Computed values

According to r2SCAN, RbCaF₃ (Pm3̄m) has a formation energy per atom of -3.72 eV per atom.